Ca2PdZn4Ga3 (P-4m2) by r2SCAN -> lateral contraction ratio ν 0.36, density 5.82 g/cm^3, B 69.9 GPa